DFT-r2SCAN run on Hf4Ba6O13 in P4/mmm, No. 123 finished: density = 7.64 g cm⁻³, decomposition energy ΔEd (compound minus competing phases) = 55 meV per atom, atomization energy per atom = 6.61 eV/atom, N(EF) = 0.04 per eV per atom
r²SCAN+rVV10 run on NaSe2 in I-42d, No. 122 finished: B0 = 23 GPa
r²SCAN+rVV10 run on F-43m InAs(110) on Fd-3m Ca2Ta2O7(110) finished: work of separation = 0.36 J/m2, closest atomic contact across the interface = 2.19 Å, interface dipole (ID) = 1.30 eV
r²SCANh run on SrTe2 in I4/mcm, No. 140 finished: calculated band gap Eg = 1.06 eV